At the PET-MAD-S 1.6 (machine-learned potential) level, Ba2Au4ZnGaIn2 (space group C222) shows an arithmetic mean of the Voigt and Reuss shear moduli of 16.89 GPa, a Young's modulus (Voigt–Reuss–Hill average) of 46.45 GPa, a maximum phonon frequency at Γ (simulation cell) of 153.6 1/cm, a mixing enthalpy with respect to I$\bar{4}$m2 BaAu$_{2}$ZnIn and I$\bar{4}$m2 BaAu$_{2}$GaIn of 3.511 meV/atom, a ν (Hill average) of 0.375 and a longitudinal wave speed c$_{L}$ in a polycrystal of 2.968 km/s.
According to SevenNet-0 (machine-learned potential), trigonal Hf$_{2}$Nb$_{3}$N$_{4}$ (space group P$\bar{3}$m1, no. 164) has an arithmetic mean of the Voigt and Reuss shear moduli of 60.18 GPa, a Young's modulus (Voigt–Reuss–Hill average) of 166.7 GPa, an elastic constant C$_{11}$ of 343.4 GPa, an elastic constant C$_{12}$ of 207.6 GPa, an elastic constant C$_{13}$ of 204.0 GPa and an elastic constant C$_{33}$ of 277.2 GPa.
At the MACE-MPA-0 (machine-learned potential) level, tetragonal Ba$_{2}$Ca$_{4}$TiO$_{8}$ (space group I4/mmm, no. 139) shows an arithmetic mean of the Voigt and Reuss shear moduli of 43.49 GPa, a Young's modulus (Voigt–Reuss–Hill average) of 112.0 GPa, an elastic constant C$_{11}$ of 185.2 GPa, an elastic constant C$_{12}$ of 45.00 GPa, an elastic constant C$_{13}$ of 47.42 GPa and an elastic constant C$_{33}$ of 145.9 GPa.
According to PET-OMAD-S (machine-learned potential), trigonal GeSi$_{3}$ (space group P$\bar{3}$m1, no. 164) has an arithmetic mean of the Voigt and Reuss shear moduli of 47.97 GPa, a Young's modulus (Voigt–Reuss–Hill average) of 120.6 GPa, an elastic constant C$_{11}$ of 150.2 GPa, an elastic constant C$_{12}$ of 55.26 GPa, an elastic constant C$_{13}$ of 38.06 GPa and an elastic constant C$_{33}$ of 181.4 GPa.